## TlCl3 (C2/c, no. 15)
DFT (r2SCAN) results
net moment: 0.00 μB/formula unit